{"compound": "rhombohedral Tm₆UO₁₂", "space_group": "#148", "system": "point defect Oᵢ", "method": "hybrid DFT (HSE06)", "remark": "4f levels left out", "ε(0/+) − Ev [eV]": 0.80, "Ec − ε(0/+) [eV]": 2.91, "ε(2-/0) − Ev [eV]": 1.83, "Ec − ε(2-/0) [eV]": 1.89}
{"compound": "monoclinic Sn₂TeS₃", "space_group": "#12", "system": "point defect F_Te", "method": "r2SCAN+rVV10 with HSE06 band edges", "remark": "further charges may be stable", "ε(0/+) − Ev [eV]": 1.03, "Ec − ε(0/+) [eV]": 0.03}
{"compound": "rhombohedral Te₄O₉", "space_group": "#148", "system": "point defect N_O, site 18f at 0.03 0.77 0.55", "method": "hybrid DFT (HSE06)", "remark": "further charges may be stable", "ε(2+/3+) − Ev [eV]": 0.65, "Ec − ε(2+/3+) [eV]": 2.92, "ε(+/2+) − Ev [eV]": 1.35, "Ec − ε(+/2+) [eV]": 2.22, "ε(-/+) − Ev [eV]": 1.54, "Ec − ε(-/+) [eV]": 2.03}
{"compound": "BaMg5Bi4", "space_group": "P-3m1", "system": "O on Bi's site, site 2d at 1/3 2/3 0.4", "method": "hybrid DFT (HSE06)", "ε(0/+) − Ev [eV]": 0.48, "Ec − ε(0/+) [eV]": 0.11, "ε(-/0) − Ev [eV]": 0.53, "Ec − ε(-/0) [eV]": 0.06}
{"compound": "monoclinic Zr(PO₄)F", "space_group": "#15", "system": "point defect Fᵢ", "method": "r2SCAN with HSE06 band edges", "ε(-/0) − Ev [eV]": 0.93, "Ec − ε(-/0) [eV]": 5.20}
{"compound": "forsterite (Mg2SiO4)", "space_group": "Pnma", "system": "interstitial O", "method": "r2SCAN with HSE06 band edges", "remark": "further charges may be stable", "ε(0/+) − Ev [eV]": 1.06, "Ec − ε(0/+) [eV]": 5.63, "ε(2-/0) − Ev [eV]": 3.76, "Ec − ε(2-/0) [eV]": 2.94}
{"compound": "rhombohedral LiNbCl₆", "space_group": "#148", "system": "point defect Liᵢ", "method": "hybrid DFT (HSE06)", "remark": "further charges may be stable; The perfect crystal gains by a distortion that a defect or a carrier set off in another calculation, so it is probably unstable at 0 K, and these numbers are for the undistorted form", "ε(0/+) − Ev [eV]": 2.61, "Ec − ε(0/+) [eV]": 0.52}
{"compound": "orthorhombic ZnGeN₂", "system": "point defect Geᵢ", "method": "r2SCAN with HSE06 band edges", "remark": "further charges may be stable", "ε(+/2+) − Ev [eV]": 2.38, "Ec − ε(+/2+) [eV]": 0.87, "ε(0/+) − Ev [eV]": 2.43, "Ec − ε(0/+) [eV]": 0.82}